Simulation summary

Sr₃Au₄In₂ [#12] by r²SCAN -> energy above the convex hull 22 meV atom⁻¹, E_coh 3.39 eV atom⁻¹, DOS at EF 0.58 per eV per atom, unrenormalised electronic heat capacity coefficient 12.24 mJ/(mol K²), density 8.88 g/cc, formation energy with SOC -0.746 eV atom⁻¹
Y₂ZrIn [#123] by r²SCAN -> energy above the convex hull 128 meV atom⁻¹, E_coh 4.33 eV atom⁻¹, DOS at EF 0.66 per eV per atom, unrenormalised electronic heat capacity coefficient 6.28 mJ/(mol K²), density 5.78 g/cc
CuGe₁₃Si₁₇P [#6] by r²SCAN -> energy above the convex hull 58 meV atom⁻¹, E_coh 4.24 eV atom⁻¹, DOS at EF 0.09 per eV per atom, unrenormalised electronic heat capacity coefficient 6.7 mJ/(mol K²), density 3.76 g/cc
Y3Ni7Si4 [C2/m] by r²SCAN -> energy above the convex hull 64 meV atom⁻¹, E_coh 5.22 eV atom⁻¹, DOS at EF 0.52 per eV per atom, unrenormalised electronic heat capacity coefficient 17.1 mJ/(mol K²), density 6.44 g/cc
YFe₂Al₉ [#141] by r²SCAN -> energy above the convex hull 67 meV atom⁻¹, E_coh 4.07 eV atom⁻¹, DOS at EF 0.44 per eV per atom, unrenormalised electronic heat capacity coefficient 12.4 mJ/(mol K²), density 3.92 g/cc
Ti₂MnSi₂ [#127] by r²SCAN -> energy above the convex hull 27 meV atom⁻¹, E_coh 5.08 eV atom⁻¹, DOS at EF 0.49 per eV per atom, unrenormalised electronic heat capacity coefficient 5.75 mJ/(mol K²), density 4.74 g/cc
BaAgInSn₂ [#119] by r²SCAN -> energy above the convex hull 35 meV atom⁻¹, E_coh 3.20 eV atom⁻¹, DOS at EF 0.20 per eV per atom, unrenormalised electronic heat capacity coefficient 2.35 mJ/(mol K²), density 6.81 g/cc, formation energy with SOC -0.436 eV atom⁻¹
NbPd₆Te [#123] by r²SCAN -> energy above the convex hull 49 meV atom⁻¹, E_coh 4.49 eV atom⁻¹, DOS at EF 0.45 per eV per atom, unrenormalised electronic heat capacity coefficient 8.48 mJ/(mol K²), density 11.02 g/cc, formation energy with SOC -0.326 eV atom⁻¹
Ti₈In₂C₃N₃ [#164] by r²SCAN -> energy above the convex hull 20 meV atom⁻¹, E_coh 6.21 eV atom⁻¹, DOS at EF 0.35 per eV per atom, unrenormalised electronic heat capacity coefficient 13.0 mJ/(mol K²), density 5.88 g/cc
Sr₂Rh₃CuSn₄ [#115] by r²SCAN -> energy above the convex hull 42 meV atom⁻¹, E_coh 4.26 eV atom⁻¹, DOS at EF 0.54 per eV per atom, unrenormalised electronic heat capacity coefficient 12.7 mJ/(mol K²), density 7.61 g/cc, formation energy with SOC -0.568 eV atom⁻¹
Sc₅Bi₂Sb₂ [#64] by r²SCAN -> energy above the convex hull 37 meV atom⁻¹, E_coh 4.21 eV atom⁻¹, DOS at EF 0.44 per eV per atom, unrenormalised electronic heat capacity coefficient 9.27 mJ/(mol K²), density 6.58 g/cc, formation energy with SOC -0.883 eV atom⁻¹
Y3Pd3Ga [C2/m] by r²SCAN -> energy above the convex hull 46 meV atom⁻¹, E_coh 4.81 eV atom⁻¹, DOS at EF 0.66 per eV per atom, unrenormalised electronic heat capacity coefficient 10.85 mJ/(mol K²), density 7.27 g/cc
Au₆Ga₂Al [#12] by r²SCAN -> energy above the convex hull 63 meV atom⁻¹, E_coh 3.47 eV atom⁻¹, DOS at EF 0.31 per eV per atom, unrenormalised electronic heat capacity coefficient 6.57 mJ/(mol K²), density 13.95 g/cc, formation energy with SOC -0.159 eV atom⁻¹
Mg₃Rh₅ [#65] by r²SCAN -> energy above the convex hull 75 meV atom⁻¹, E_coh 4.33 eV atom⁻¹, DOS at EF 0.97 per eV per atom, unrenormalised electronic heat capacity coefficient 18.24 mJ/(mol K²), density 8.41 g/cc
Hf₈Ni₃Ag [#123] by r²SCAN -> energy above the convex hull 40 meV atom⁻¹, E_coh 5.88 eV atom⁻¹, DOS at EF 0.66 per eV per atom, unrenormalised electronic heat capacity coefficient 18.6 mJ/(mol K²), density 12.86 g/cc, formation energy with SOC -0.243 eV atom⁻¹
RbNiPu₂Se₄ [#63] by r2SCAN+rVV10 -> energy above the convex hull 29 meV atom⁻¹, E_coh 4.52 eV atom⁻¹, DOS at EF 0.35 per eV per atom, unrenormalised electronic heat capacity coefficient 6.48 mJ/(mol K²), density 7.36 g/cc, formation energy with SOC -1.505 eV atom⁻¹